{"formula": "hexagonal Pd6SnSb2", "sg": "P-62m", "case": "119Sn Mössbauer resonance", "xc": "r²SCAN", "chemical isomer shift of tin relative to SnO2 or CaSnO3 [mm/s]": 1.61, "QS(Sn) [mm/s]": -0.99, "principal component of the electric field gradient at the tin site [×10²¹ V/m²]": 12.0, "η of the EFG at Sn": 0.00}